Simulation summary

With PET-OMat-S (machine-learned potential), we obtain for N6 Nb5 Ta1 (R3, #146) a unit cell volume (hexagonal axes) of 483.4 Å³ and a number of formula units Z of 3.

Calculations on low cristobalite (SiO2) with PET-OMat-S+D3(BJ) (machine-learned potential) yield a unit cell volume (12 atoms) of 166.8 Å³.

Calculations on PdPt6Ge (Fmmm) with r²SCAN yield a unit cell volume of 487.0 Å³ and a number of formula units Z of 4.

Calculations on Br2 Pb1 (P-3m1, #164) with LDA yield a unit cell volume of 96.28 Å³ and a number of formula units Z of 1.

Calculations on Ca3 Ga1 La1 Sb4 (Pmmm, #47) with r²SCAN yield a unit cell volume (Z = 1) of 281.7 Å³.

Calculations on Al1 In1 Se2 (C2/c, #15) with r2SCAN+rVV10 yield a unit cell volume of 1781 Å³, a number of formula units Z of 16 and a volume per atom of 27.83 Å³.

With r²SCAN, we obtain for Ba9Mn7O21 (R-3c) a unit cell volume (hexagonal axes) of 3241 Å³, a number of formula units Z of 6 and a volume per atom of 14.60 Å³.

Calculations on Cu1 Ga1 Ti4 (I422, #97) with r²SCAN yield a unit cell volume of 191.2 Å³, a number of atoms in the cell of 12 and a volume per atom of 15.94 Å³.

With r2SCAN+rVV10, we obtain for Mg3 O8 Si2 Zn1 (P-3m1, #164) a unit cell volume of 144.5 Å³, a number of formula units Z of 1 and a volume per atom of 10.32 Å³.

With r²SCAN, we obtain for CuPt-ordered Ga2PAs a unit cell volume (hexagonal axes) of 257.4 Å³, a number of formula units Z of 3 and a volume per atom of 21.45 Å³.

Calculations on TiPd2 (I4/mmm) with r²SCAN yield a unit cell volume of 91.70 Å³ and a number of formula units Z of 2.

With PET-OMat-S (machine-learned potential), we obtain for C1 Sn1 Y2 (P6_3/mmc, #194) a unit cell volume of 180.7 Å³ and a number of formula units Z of 2.